Simulation summary

We ran PBE0 on BaLaO₆RuSr in R3, #146 (remark: not the ground state) and found that its unit cell volume (hexagonal axes) is 453.3 Å³, its number of formula units Z is 3 and its volume per atom is 15.11 Å³.
We ran r2SCAN on B₆TaTiV in P6̄m2, #187 and found that its unit cell volume (9 atoms) is 76.77 Å³ and its volume per atom is 8.530 Å³.
When B2 ScRh in Pm-3m is calculated with r2SCAN, the unit cell volume is 33.16 Å³ and the number of formula units Z is 1.
When B2 MgY in Pm3̄m, #221 is calculated with r²SCAN+rVV10, the unit cell volume (2 atoms) is 55.04 Å³.
When cupric sulfate (CuSO₄) in Pnma, #62 is calculated with revPBE+D3, the unit cell volume (24 atoms) is 279.8 Å³.
When MnNi₅ in P6̄2m, #189 is calculated with r2SCAN, the unit cell volume is 65.88 Å³, the number of atoms in the cell is 6 and the volume per atom is 10.98 Å³.
When O₃PtSr in Pnma, #62 is calculated with r2SCAN, the unit cell volume (Z = 4) is 250.2 Å³.
When As₅In₇P₂ in R3m, #160 is calculated with PBEsol, the unit cell volume (hexagonal axes) is 1149 Å³ and the number of atoms in the cell is 42.
When F₆K₂NNa in Fm3̄m, #225 is calculated with SevenNet-0 (machine-learned potential), the unit cell volume (40 atoms) is 550.3 Å³ and the volume per atom is 13.76 Å³.
When CuDy₂Ga in P4/mmm, #123 is calculated with PBEsol (remark: not the ground state), the unit cell volume (4 atoms) is 84.07 Å³.
We ran r²SCAN+rVV10 on Ag₂GaInSSe₃ in P1, #1 and found that its unit cell volume is 198.9 Å³ and its number of formula units Z is 1.
When LaAlSiO5 in C2/c is calculated with SevenNet-l3i5+D3(BJ) (machine-learned potential), the unit cell volume (Z = 4) is 366.7 Å³.
We ran r2SCAN on BaH₆Mg₂ in P4/mmm, #123 and found that its unit cell volume (9 atoms) is 124.3 Å³.
When Au₅La₆Ru in Immm, #71 is calculated with r2SCAN, the unit cell volume is 622.1 Å³ and the number of atoms in the cell is 24.
We ran PET-OMat-S (machine-learned potential) on MoSi2C3 in P3m1 and found that its unit cell volume is 67.43 Å³ and its number of atoms in the cell is 6.
We ran HSE06 on Ga4SiC4 in P63mc and found that its unit cell volume is 213.4 Å³ and its number of formula units Z is 2.
We ran rVV10 on CdPbS₂ in P6̄m2, #187 and found that its unit cell volume (Z = 2) is 255.0 Å³ and its volume per atom is 31.88 Å³.
We ran PET-OMAD-S+D3(BJ) (machine-learned potential) on AlGa₂N₃ in P3m1, #156 and found that its unit cell volume (Z = 1) is 65.36 Å³.
We ran PBEsol on lanthanum aluminum germanide (LaAlGe) in I4₁md, #109 and found that its unit cell volume is 273.7 Å³ and its number of formula units Z is 4.
When Cd₅STe₄ in I4̄, #82 is calculated with Stillinger-Weber (force field), the unit cell volume (20 atoms) is 639.1 Å³ and the volume per atom is 31.96 Å³.
We ran SCAN+rVV10 on AgAuPbO2 in C2/c and found that its unit cell volume (20 atoms) is 346.2 Å³.
When Ti4PdCu in P4/mmm is calculated with EAM (force field) (remark: doubtful: it relaxed to a cell whose proportions differ from the given one's by over 8%), the unit cell volume is 98.64 Å³ and the number of atoms in the cell is 6.
We ran HSE06 on Ga₂InLaPt in F222, #22 and found that its unit cell volume (20 atoms) is 417.9 Å³ and its volume per atom is 20.90 Å³.
When InS₃Zr₂ in P3̄m1, #164 is calculated with PBE, the unit cell volume (Z = 1) is 132.6 Å³.